{"formula": "hexagonal NaMgP (sodium magnesium phosphide)", "sg": "P6_3mc", "xc": "r²SCAN", "formation enthalpy [eV/atom]": -0.67}
{"formula": "K2NiF4-type Ba2S4Zr", "xc": "r2SCANh", "formation enthalpy [eV/atom]": -2.27}
{"formula": "monoclinic NaLiCdO2 (sodium lithium cadmium oxide)", "sg": "C2/m", "xc": "vdW-DF-C09", "remark": "doubtful: it includes the strain energy of another functional's geometry", "formation enthalpy [eV/atom]": -1.53}
{"formula": "orthorhombic LaPtGaSi (lanthanum platinum gallium silicide)", "sg": "Cmcm", "xc": "r²SCAN", "formation enthalpy [eV/atom]": -1.07}
{"formula": "rhombohedral YHf4S8 (yttrium hafnium sulfide)", "sg": "R-3m", "xc": "r²SCAN", "formation enthalpy [eV/atom]": -1.91}
{"formula": "orthorhombic GeLa2O2S3", "sg": "Pnma", "xc": "r²SCAN", "formation enthalpy [eV/atom]": -2.38}
{"formula": "BiNpPuO2", "sg": "Cmcm", "xc": "r²SCAN", "formation enthalpy [eV/atom]": -2.61}
{"formula": "monoclinic K3NaTc2O8 (potassium sodium technetium oxide)", "sg": "C2/m", "xc": "r²SCAN", "formation enthalpy [eV/atom]": -1.83}
{"formula": "Sr6As3ICl2", "sg": "C2/m", "xc": "PBEsol+D3(BJ)", "remark": "doubtful: it includes the strain energy of another functional's geometry", "formation enthalpy [eV/atom]": -1.69}
{"formula": "orthorhombic Ta-Co-Mo compound TaCoMo", "sg": "Imma", "case": "superlattice with a 1 + 1 repeat", "xc": "GGA-PBEsol", "formation enthalpy [eV/atom]": -0.07}
{"formula": "rhombohedral Ba-Pd-In compound BaPd6In12", "sg": "R-3m", "xc": "r²SCAN", "formation enthalpy [eV/atom]": -0.49}
{"formula": "SrAlGeF", "sg": "P4/nmm", "xc": "r²SCAN", "formation enthalpy [eV/atom]": -1.90}
{"formula": "monoclinic C3H3N3O2", "sg": "P2_1/c", "xc": "r2SCAN+rVV10", "formation enthalpy [eV/atom]": -0.13}
{"formula": "orthorhombic germanium selenide (GeSe)", "sg": "Pmc2_1", "xc": "optB86b-vdW", "formation enthalpy [eV/atom]": -0.24, "experiment": "GeSe (Pnma): formation enthalpy = -50.3 kJ/mol (298.15 K, fluorine combustion calorimetry)"}
{"formula": "zeta-niobium pentoxide", "xc": "r²SCAN", "formation enthalpy [eV/atom]": -2.89, "experiment": "Nb2O5 (phase not stated): formation enthalpy = -462.96 kcal/mol (298 K)"}
{"formula": "monoclinic BaSr2CdTe4 (barium strontium cadmium telluride)", "sg": "P2/m", "xc": "r²SCAN", "formation enthalpy [eV/atom]": -1.57}
{"formula": "orthorhombic CaMg14CrO16 (calcium magnesium chromium oxide)", "sg": "Pmmm", "xc": "r2SCAN+U", "formation enthalpy [eV/atom]": -2.93}
{"formula": "MnZrSe3", "sg": "I41/amd", "xc": "r2SCAN+rVV10", "formation enthalpy [eV/atom]": -1.26}
{"formula": "hexagonal Hf-Pd-Ga compound HfPdGa", "sg": "P-62m", "xc": "r2SCAN+SOC", "formation enthalpy [eV/atom]": -0.74}
{"formula": "monoclinic Sc2InTe5 (scandium indium telluride)", "sg": "C2/m", "case": "spin polarisation off", "xc": "r2SCAN+rVV10", "formation enthalpy [eV/atom]": -0.98}
{"formula": "monoclinic C15H17NO3", "sg": "P2_1", "xc": "r2SCAN+rVV10", "formation enthalpy [eV/atom]": -0.20}
{"formula": "monoclinic Mg-Pt-Sn compound Mg4PtSn", "sg": "C2/c", "xc": "r²SCAN", "formation enthalpy [eV/atom]": -0.43}
{"formula": "chalcopyrite silver aluminum telluride", "xc": "HSE06", "formation enthalpy [eV/atom]": -0.50}
{"formula": "Nb3Zr3GeSi2", "sg": "P-62m", "xc": "HSE06", "formation enthalpy [eV/atom]": -0.58}
{"formula": "orthorhombic Ho3Cu4Ge4 (holmium copper germanide)", "sg": "Immm", "xc": "r²SCAN", "formation enthalpy [eV/atom]": -0.70}
{"formula": "tetragonal NaBeSb (sodium beryllium antimonide)", "sg": "P4/nmm", "xc": "r²SCAN", "formation enthalpy [eV/atom]": -0.26}
{"formula": "Mn3N4", "sg": "Pnma", "xc": "r²SCAN", "formation enthalpy [eV/atom]": -0.32}
{"formula": "monoclinic GeP2Sr5", "sg": "P2_1/c", "xc": "r²SCAN", "formation enthalpy [eV/atom]": -1.03}
{"formula": "rhombohedral AuSn2P (gold tin phosphide)", "sg": "R-3m", "xc": "r²SCAN", "formation enthalpy [eV/atom]": -0.06}
{"formula": "rock-salt HgSe", "sg": "Fm-3m", "case": "started as I4/mmm", "xc": "OFR2", "formation enthalpy [eV/atom]": -0.13, "experiment": "HgSe (cubic, F-43m): formation enthalpy = -59 kJ/mol"}
{"formula": "orthorhombic AgPdO3 (silver palladium oxide)", "sg": "Cmmm", "xc": "r²SCAN", "formation enthalpy [eV/atom]": -0.36}
{"formula": "Mg2WRh5B2", "sg": "P4/mbm", "xc": "r²SCAN", "formation enthalpy [eV/atom]": -0.47}